Q: What does DFT (r2SCAN) give for cubic Ir2Si [Fm-3m]?
A: The shear modulus is 71.9 GPa, the modulus of elasticity is 199 GPa, the negative ratio of transverse to axial strain is 0.38, the mass density is 15.5 g/cm³, the bulk modulus of elasticity is 277 GPa and the universal anisotropy is 2.5.
Experimentally, Ir2Si (Pnma) has a density of 17.066 g/cm³ (X-ray).